First-principles data

## Pnma Nb2C(201) on Fdd2 Ba3P4(010)
r²SCAN+rVV10 results
shortest distance across: 2.34 Å
interface dipole: 1.36 eV

## BaTi$_3$Bi$_4$ (Fmmm, #69)
r²SCAN+rVV10 results
nearest neighbours (Ti–Bi): 2.87 Å
nearest neighbours (Ba–Bi): 3.52 Å

## BiGaIr₂S₆ (P2₁/m), Ga-on-Ir antisite (Ga_Ir), 2e site, x = 0.46, y = 0.25, z = 0.35, in the growth limit that most favours the defect
r²SCAN with HSE06 band edges results
formation energy with Fermi level at valence band top (charge 0): 0.10 eV

## Ni7SnAs2 (I4/mmm)
r2SCAN meta-GGA results
log moment slope with log volume: 4.24
hydrostatic bulk modulus: 173 GPa

## AgC$_2$N$_3$ (P3$_1$21, #152), (10-10) slab, N-terminated, with C, a half layer of C$_2$N$_2$, N, Ag and N beneath
r²SCAN+rVV10 results
surface energy: 0.21 J/m2

## scandium digermanide (010)/tungsten trioxide (001) Schottky contact
r²SCAN+rVV10 with HSE06 band edges results
remark: this method failed a lab check: a barrier's change between two metals on one substrate
electron barrier: -0.94 eV
hole barrier: 2.60 eV

## Na₂LiSbCl₆ (R3)
r²SCAN+rVV10 results
volume: 24.0 Å³/atom

## V$_2$WO$_7$ (P2$_1$, #4)
r²SCAN+U+rVV10 results
density: 6.23 g/cm³
states at Fermi level: 0.02 per eV per atom
measured: V2WO7 (monoclinic, C2): density 5.41 g/cm³ (directly measured, not X-ray)

## CaIr6In6 (Immm)
r2SCAN meta-GGA results
permittivity at 633 nm (ε1): -0.84
permittivity at 633 nm (ε2): 17

## PrCuGa$_2$ (Cmcm, #63)
r2SCAN meta-GGA results
volume: 19.7 Å³/atom

## Cu$_2$BeSnTe$_4$ (I-4, #82), electrons
r²SCAN + SOC results
remark: The undoped crystal's own electrons and holes change the coefficient by 10 μV/K or more up to 10¹⁸ per cm³ at 300 K, up to 10¹⁹ at 600 K and up to 10²⁰ at 900 K, and the second set's often at heavier doping and lower temperature too. Those values hang on the gap, and on giving electrons and holes the same relaxation time. r2SCAN usually makes a gap too narrow. HSE06 gives these bands a gap of 0.57 eV
Seebeck coefficient at 900 K (doping 1e+18 per cm³): -32 μV/K
Seebeck coefficient at 900 K (doping 1e+19 per cm³): -63 μV/K
Seebeck coefficient at 900 K (doping 1e+20 per cm³): -169 μV/K
Seebeck coefficient at 900 K (doping 1e+21 per cm³): -84 μV/K

## Hg2B12H12 (P21/c)
r2SCAN meta-GGA results
electrons per atom (filled shells, Hg 5d): 9.9
band centre from the valence band top (filled shells, Hg 5d): -5.26 eV
electrons per atom (filled shells, B 2p): 2.4
band centre from the valence band top (filled shells, B 2p): -2.71 eV
electrons per atom (filled shells, H 1s): 1.0
band centre from the valence band top (filled shells, H 1s): -2.83 eV